{"compound": "MoSeS", "space_group": "P-6m2", "method": "GFN1-xTB (tight binding)", "remark": "doubtful: it relaxed to a cell whose proportions differ from the given one's by over 8%", "volume of the unit cell [Å³]": 228.7, "number of formula units Z": 4, "volume per atom [Å³]": 19.06}
{"compound": "Ca2NiHg", "space_group": "Cmcm", "method": "r2SCAN", "volume of the unit cell (Z = 4) [Å³]": 404.2}
{"compound": "Mo5Ge3", "space_group": "P6_3/mcm", "method": "rev-vdW-DF2", "volume of the unit cell [Å³]": 244.2, "number of atoms in the cell": 16}
{"compound": "PbSrHfS4", "space_group": "Cmmm", "method": "HSE06", "volume of the unit cell [Å³]": 720.0, "number of atoms in the cell": 28, "volume per atom [Å³]": 25.71}
{"compound": "Ga2AlPAs2", "space_group": "I-4m2", "method": "PBEsol", "volume of the unit cell (Z = 2) [Å³]": 262.6}